First-principles data

Task: estimate the MACE-MPA-0 (machine-learned potential) result for Ga2Fe3Cr3 (Pmmm).
Answer: unit cell volume 100.1 Å³, number of atoms in the cell 8 and volume per atom 12.51 Å³

Q: What does r²SCAN give for Ba3SrV2O8 (Amm2)?
A: The unit cell volume (28 atoms) is 407.2 Å³.

Q: What does HSE give for NbScSr2O6 (R-3)?
A: The unit cell volume (hexagonal axes, Z = 3) is 390.9 Å³.

Q: What does r²SCAN give for Zn3Rh4Ti (I4/mmm)?
A: The unit cell volume (16 atoms) is 216.5 Å³.

Task: estimate the GGA-PBEsol result for Mn3HgSTe3 (Amm2) (remark: not the ground state).
Answer: unit cell volume 459.8 Å³ and number of atoms in the cell 16

Task: estimate the r2SCAN+rVV10 result for MgRb2GeS4 (C2).
Answer: unit cell volume (Z = 2) 457.1 Å³

Q: What does WC give for Sn6O (P-31m)?
A: The unit cell volume (7 atoms) is 170.4 Å³.

Q: What does r2SCAN+rVV10 give for ordered Sr0.5Ca0.5Se (R-3m)?
A: The unit cell volume (hexagonal axes, 12 atoms) is 336.8 Å³.

Q: What does GGA-PBEsol give for NiCoGe2 (Pmn21)?
A: The unit cell volume is 103.1 Å³, the number of atoms in the cell is 8 and the volume per atom is 12.89 Å³.

Task: estimate the r²SCAN result for InY3Te6 (C2/m).
Answer: unit cell volume (Z = 2) 698.2 Å³ and volume per atom 34.91 Å³

Q: What does r²SCAN give for Mg9Bi2O9 (Cmme)?
A: The unit cell volume is 1032 Å³, the number of atoms in the cell is 80 and the volume per atom is 12.90 Å³.

Q: What does PBE+U give for Sr7Ni2MnO12 (C2)?
A: The unit cell volume (44 atoms) is 628.3 Å³.